IrTeSe in Pnma / DFT-r2SCAN / unit cell volume 261.7 Å³ / number of atoms in the cell 12 / volume per atom 21.81 Å³
TaCl4 (tantalum tetrachloride) in C2/m / DFT-PBEsol / unit cell volume 536.2 Å³ / number of formula units Z 4
YZr4Ru5 in R-3m / DFT-r2SCAN / unit cell volume (hexagonal axes, Z = 3) 532.8 Å³
Ta7Ni in I4/mmm / DFT (LDA) / unit cell volume 261.6 Å³ / number of formula units Z 2
magnetite (Fe3O4) in Fd-3m / DFT-HSE06 / unit cell volume 595.8 Å³ / number of atoms in the cell 56 / volume per atom 10.64 Å³
Lu2ScAlO6 in P21/c / r2SCAN0 / unit cell volume 215.2 Å³ / number of atoms in the cell 20 / volume per atom 10.76 Å³
orthorhombic barium metasilicate / r2SCAN0 / unit cell volume 318.0 Å³ / number of atoms in the cell 20 / volume per atom 15.90 Å³
Zr2BiAs in R-3m / DFT-HSE06 / unit cell volume (hexagonal axes) 275.4 Å³ / number of formula units Z 3
LiCa2Mg3Au6 in Cmmm / DFT-r2SCAN / unit cell volume 466.9 Å³ / number of atoms in the cell 24
TaPd3 in Pmmn / DFT-PBEsol / unit cell volume 119.6 Å³ / number of formula units Z 2
SbOF (antimony(III) oxyfluoride) in P4/nmm / DFT-PBE / unit cell volume 85.92 Å³ / number of atoms in the cell 6
Sc2Ti2IrB5 in Cmcm / DFT-r2SCAN / unit cell volume (40 atoms) 443.6 Å³ / volume per atom 11.09 Å³
Pt4Cu3Al2 in P-3m1 / DFT-r2SCAN / unit cell volume (9 atoms) 122.0 Å³
NaSr3Hf2Ta3N10 in C2 / DFT-r2SCAN / unit cell volume 526.7 Å³ / number of atoms in the cell 38 / volume per atom 13.86 Å³
KBiSeTe in R3m / DFT-r2SCAN / unit cell volume (hexagonal axes, Z = 3) 405.4 Å³ / volume per atom 33.79 Å³
Ru2Cu in Fm-3m / MS2 / unit cell volume (12 atoms) 174.2 Å³